Calculated properties

## orthorhombic FIrO₄₇Si₂₃ (space group Amm2, No. 38)
r2SCAN0 results
calculated band gap: 6.3 eV

## half-Heusler HfPdSn (space group F-43m)
B3LYP results
calculated band gap: 1.1 eV